Computed values

r2SCAN meta-GGA predicts that BaLa2Ta2N6 (I4/mmm) (remark: without LO-TO splitting) has an ω_max(Γ) of 796 1/cm.